Calculated properties

Task: estimate the DFT (r2SCAN) result for CsNa₃O₂ (space group #12).
Answer: magnetic moment per formula unit 0.00 μB

Task: estimate the r2SCAN+rVV10 result for Na3TaSe4 (space group I-43m).
Answer: magnetic moment per formula unit 0.00 μB

Task: estimate the DFT-PBEsol result for Na₂CO₃ (space group #9).
Answer: total magnetic moment per formula unit 0.00 μB

Task: estimate the hybrid DFT (HSE06) result for cristobalite-type PON (space group #24).
Answer: total magnetic moment per formula unit 0.00 μB

Q: What does DFT (r2SCAN) give for Mg₂₁Al₂O₂₄ (space group #12)?
A: The total magnetic moment is 0.00 μB per formula unit.

Q: What does DFT-PBEsol give for Li₃IrPd₂ (space group #187)?
A: The total magnetic moment is 0.00 μB per formula unit.

Task: estimate the DFT (r2SCAN) result for Cs₂RbBiF₆ (space group #225).
Answer: net magnetic moment per formula unit 0.00 μB

Task: estimate the DFT (LDA) result for MnNbO₃ (space group #167) (remark: another spin order may be lower).
Answer: total spin moment 4.26 μB/formula unit

Q: What does r2SCAN+rVV10 give for orthorhombic CoTe2 (space group Pnnm)?
A: The net moment per formula unit is 1.00 μB.

Q: What does HSE06+D3 give for Mg₃Bi₂ (space group #164)?
A: The total spin moment is 0.00 μB/formula unit.

Task: estimate the r2SCAN+rVV10 result for LiF·2H2O (space group P42/m).
Answer: total magnetic moment 0.00 μB per formula unit

Task: estimate the hybrid DFT (HSE06) result for GaAl₄N₅ (space group #160).
Answer: magnetic moment 0.00 μB/formula unit

Task: estimate the DFT (r2SCAN) result for Y₂WO₆ (space group #12).
Answer: magnetic moment 0.00 μB/formula unit

Task: estimate the DFT (r2SCAN) result for Y₆As₅Te (space group #12).
Answer: magnetic moment per formula unit 0.00 μB

Q: What does DFT (r2SCAN) give for Na3SiTe3 (space group P21/c)?
A: The magnetic moment per formula unit is 0.00 μB.

Task: estimate the HSE06+D3 result for Pb₄Sc₁₆O₁₉F₁₈ (space group #5).
Answer: magnetic moment 0.00 μB/formula unit

Task: estimate the DFT-PBEsol result for Ti₃InO₆ (space group #146) (remark: another spin order may be lower).
Answer: total magnetic moment per formula unit 2.76 μB

Q: What does r2SCAN+rVV10 give for CaBi2I4 (space group P21/m)?
A: The magnetic moment is 0.00 μB per formula unit.

Q: What does DFT (r2SCAN) give for Li₄Ni₃CoO₈ (space group #12)?
A: The net magnetic moment is 3.00 μB per formula unit.

Task: estimate the DFT (r2SCAN) result for ScIrZnGa (space group #31).
Answer: total spin moment 0.00 μB/formula unit

Q: What does DFT (r2SCAN) give for Zr₅Sn₃ (space group #193)?
A: The magnetic moment is 0.00 μB/formula unit.

Q: What does DFT (r2SCAN) give for Fe₂NiBe₂Ga (space group #123)?
A: The magnetic moment is 0.00 μB per formula unit.

Q: What does DFT (r2SCAN) give for Nd₂ZnO₄ (space group #138) (remark: 4f moments left out)?
A: The magnetic moment per formula unit is 0.00 μB.

Q: What does HSEsol give for Zn₃Al₂Te₆ (space group #25)?
A: The net moment per formula unit is 0.00 μB.

Task: estimate the DFT (r2SCAN) result for C₂H (space group #164).
Answer: net magnetic moment 0.00 μB/formula unit

Task: estimate the DFT (r2SCAN) result for PaFeC₂ (space group #38).
Answer: magnetic moment 0.00 μB/formula unit

Q: What does DFT-PBE give for La₅Sn₄ (space group #64)?
A: The total magnetic moment is 0.00 μB per formula unit.

Q: What does r2SCAN+rVV10 give for Ga2GeSiSb2 (space group P3m1)?
A: The net magnetic moment is 0.00 μB per formula unit.

Q: What does DFT (r2SCAN) give for Lu₃Rh₉Sn₃Si₂ (space group #189)?
A: The magnetic moment is 0.00 μB/formula unit.

Task: estimate the DFT (r2SCAN) result for Eu(SeO₃)Cl (space group #62).
Answer: total magnetic moment per formula unit 0.00 μB

Task: estimate the r2SCAN+rVV10 result for Cs2RbCuO2 (space group P42/mnm).
Answer: net magnetic moment per formula unit 0.00 μB

Task: estimate the r2SCAN+rVV10 result for TlGa3P4 (space group P-43m).
Answer: magnetic moment per formula unit 0.00 μB